First-principles data

Formula  Space group  Functional  Magnetization M [Bohr magnetons per atom]
Co₂HfGe₂  I4/mmm  r2SCAN  0.00